DFT results

r²SCAN run on half-Heusler PbPdZr, (110)-oriented surface finished: γ_surf = 1.6 J/m²
r²SCAN run on Ti3C2O (C2/m), (131)-oriented surface, top layer Ti3C2O, then Ti3C2O finished: γ_surf = 1.7 J/m²